DFT results

At the DFT (r2SCAN) level, Sc4Ru2CuSn (R-3m, no. 166) (remark: metallic, and in good metals electrons carry most of the heat) shows a bulk-to-shear modulus ratio of 3.16, a longitudinal sound velocity of 5.10 km/s, a transverse sound velocity of 2.41 km/s, a mean sound speed of 2.71 km/s, a T_Debye of 309 K and a minimum lattice thermal conductivity κ_min of 0.81 W/m-K.
At the hybrid DFT (HSE06) level, Ra4SrO5 (I4/m, no. 87) (remark: doubtful: it includes the strain energy of another functional's geometry) shows a formation energy per atom of -2.4 eV/atom.